- irarsite (IrAsS) [#198]: r²SCAN energy of formation -0.70 eV/atom
- YScOSe2 [P4/nmm]: TPSS (remark: doubtful: it includes the strain energy of another functional's geometry) energy of formation -2.46 eV/atom
- pyromorphite (lead chloride phosphate): RPBE energy of formation -1.73 eV/atom
- orthorhombic NdNi₂Al₅ [#71]: MACE-MPA-0 (machine-learned potential) energy of formation -0.59 eV/atom
- C14H17ClN2OS2 [P-1]: r2SCAN+rVV10 energy of formation -0.14 eV/atom
- CaCu2GaSi [Imm2]: r²SCAN energy of formation -0.34 eV/atom
- monoclinic K₃LaCe₂S₆ [#12]: r2SCAN+rVV10 energy of formation -2.16 eV/atom
- Mo2CoAl3 [R-3m]: RPA@r2SCAN energy of formation -0.29 eV/atom
- Th3P4-type trizirconium tetranitride: PBE+D3 energy of formation -1.65 eV/atom
- MnV2O4 [Fd-3m]: r2SCAN+rVV10 energy of formation -2.52 eV/atom
- monoclinic CsH₂PO₃Se [#8]: r²SCAN energy of formation -1.58 eV/atom
- tetragonal Tl₂CuZnF₆ [#139]: r2SCAN+U energy of formation -2.14 eV/atom